DFT results

compound	symmetry	method	remark	result
BiIn4Ag2SbTe4	C222	LDA	-	cell volume 801.7 Å³; number of formula units Z 2; volume per atom 33.40 Å³
Au4Sc3Y	R-3m	r2SCAN	-	unit-cell volume (hexagonal axes) 489.8 Å³; number of formula units Z 3
Zn5HgTe6	P3m1	SevenNet-0 (machine-learned potential)	-	cell volume (12 atoms) 367.6 Å³
Cd4S3Te	Cm	PET-MAD-S 1.6 (machine-learned potential)	-	unit cell volume 441.3 Å³; number of formula units Z 2
YMg3Te4	Cmmm	PET-MAD-S 1.6 (machine-learned potential)	-	volume of the unit cell 443.3 Å³; number of formula units Z 2
Au2Ho	I4/mmm	HSE06+D3	-	conventional cell volume (Z = 2) 116.5 Å³
In3Cu2Ca3	C2/m	r2SCAN	-	unit-cell volume (Z = 2) 392.0 Å³
LiSc2RuO6	P21/c	r2SCAN	-	unit cell volume 206.8 Å³; number of atoms in the cell 20; volume per atom 10.34 Å³
V5Fe	Cmmm	r2SCAN	-	cell volume 151.7 Å³; number of formula units Z 2
B3NPAs	P3m1	PET-OMat-S (machine-learned potential)	-	unit cell volume (6 atoms) 63.58 Å³
Bi2Ba2O5	Pmn2_1	r²SCAN+rVV10	-	unit cell volume 318.4 Å³; number of formula units Z 2
NiSrSi2	R3m	r2SCAN	-	unit cell volume (hexagonal axes, Z = 3) 231.4 Å³
Cu2PtNb	P4/mmm	SevenNet-l3i5 (machine-learned potential)	doubtful: it relaxed to a cell whose proportions differ from the given one's by over 8%	unit cell volume (4 atoms) 58.60 Å³
LaCaNa3Se4	P-43m	SevenNet-l3i5 (machine-learned potential)	-	volume of the unit cell (9 atoms) 295.7 Å³
InRbC2O6	R-3	mBEEF	-	volume of the conventional unit cell (hexagonal axes, 30 atoms) 430.3 Å³
AlCa3O	Pm-3m	LDA+U	-	volume of the unit cell 105.5 Å³; number of atoms in the cell 5; volume per atom 21.11 Å³